With HSE06 hybrid DFT, we obtain for CuF₆LiRa [P312] a computed minimum direct band gap of 4.12 eV and a bandgap calculated with spin–orbit coupling (SOC) of 4.00 eV.

Calculations on Co₃MoTi₃V₃W₂ [Imm2] with r2SCAN meta-GGA yield a cell volume per atom of 13.6 Å³/atom.

With r2SCAN+rVV10 with HSE06 band edges, we obtain for an O-for-P substitution in PSbSr₂Zn [P2₁/m] a ZPL for capture of a valence-band hole (initial charge state 0) of 0.62 eV, a lattice reorganization energy λ (h⁺ capture, initial q = 0) of 0.40 eV, an average phonon energy ⟨ħω⟩ for hole trapping at a defect of charge 0 of 23 meV, a S (Huang–Rhys, lower bound) for h⁺ capture at q = 0 of 17.2 and a classical barrier height Eb for nonradiative h⁺ capture at q = 0 of 0.03 eV.

With r2SCAN meta-GGA, we obtain for AlRuSc₂ [P4/mmm] a cell volume per atom of 17.6 Å³/atom.